Simulation summary

RuZn3 in Pm-3m by r2SCAN -> reflectance (450 nm) 41 %, reflectance (550 nm) 36 %, reflectance (633 nm) 33 %, reflectance (650 nm) 33 %
Al2Cu2PdPtTi2 in P-4m2 by r2SCAN -> reflectance (450 nm) 40 %, reflectance (550 nm) 43 %, reflectance (633 nm) 51 %, reflectance (650 nm) 51 %